DFT-r2SCAN run on ZnHf5Sb3 (No. 193) finished: reflectance (450 nm) = 48 %, reflectance (550 nm) = 52 %, reflectance (633 nm) = 56 %, reflectance (650 nm) = 55 %
DFT-r2SCAN run on Ho5Si3C (No. 193) finished: reflectance (450 nm) = 43 %, reflectance (550 nm) = 46 %, reflectance (633 nm) = 42 %, reflectance (650 nm) = 41 %
DFT-r2SCAN run on AgPt3Sr2Ge4 (No. 115) finished: reflectance (450 nm) = 46 %, reflectance (550 nm) = 59 %, reflectance (633 nm) = 66 %, reflectance (650 nm) = 67 %
DFT-r2SCAN run on IrRhYGe2 (No. 119) finished: reflectance (450 nm) = 43 %, reflectance (550 nm) = 46 %, reflectance (633 nm) = 51 %, reflectance (650 nm) = 51 %